r2SCAN meta-GGA gives BaSF [C2/m] a density at room temperature of 4.49 g cm⁻³, a static-lattice bulk modulus of 47 GPa, a bulk modulus at 0 K of 46 GPa, a bulk modulus at room temperature of 43 GPa, a constant-pressure heat capacity at room temperature of 71.4 J/(mol K) and a heat capacity per unit mass at room temperature of 0.379 J/(g K).